r²SCAN+rVV10 run on NpOF3 (space group C2/m) finished: energy above hull (E_hull) = 107 meV/atom, atomization energy per atom = 5.60 eV/atom, ρ_calc = 6.94 g/cm3, formation enthalpy with spin-orbit coupling = -3.536 eV/atom
r²SCAN+rVV10 run on K2SiS3 (potassium metathiosilicate) (space group P-1, No. 2) finished: energy above hull (E_hull) = 0.0 meV/atom, atomization energy per atom = 3.96 eV/atom, ρ_calc = 2.12 g/cm3